Simulation summary

GFN1-xTB (tight binding) gives titanium incorporated on the niobium sublattice (Ti_{Nb}) (site 2 of 2) in hexagonal niobium diselenide (space group P63/mmc) (25% Ti) (remark: doubtful: it relaxed to a cell whose proportions differ from the given one's by over 8%) a density of states within about 0.4 eV of the Fermi level of 1.068 states/eV per atom.
optB88-vdW predicts that V substituting for In in Nb3In (space group Pm-3n) (25% V) has a density of states within about 0.4 eV of the Fermi level of 1.079 states/eV per atom.
DFT-LDA gives cubic GaIrV6 (space group Pm-3) a density of states within about 0.4 eV of the Fermi level of 1.023 states/eV per atom.
rev-vdW-DF2 gives rhombohedral Ge3Si3Sn4 (space group R3m) a density of states within about 0.4 eV of the Fermi level of 0.142 states/eV per atom.
DFT-LDA gives monoclinic B2CrV (space group Pm) a density of states within about 0.4 eV of the Fermi level of 0.540 states/eV per atom.
r²SCAN gives La2Y4Li5Au (space group I4/mmm) a density of states within about 0.4 eV of the Fermi level of 0.962 states/eV per atom.
r²SCAN gives neutral carbon in an interstitial position (C_{i}) in triclinic AsTa3 (space group P1) (32-atom cell) a density of states within about 0.4 eV of the Fermi level of 0.516 states/eV per atom.
DFT-LDA predicts that rhombohedral Al3GaHf2 (space group R-3m) has a density of states within about 0.4 eV of the Fermi level of 0.370 states/eV per atom.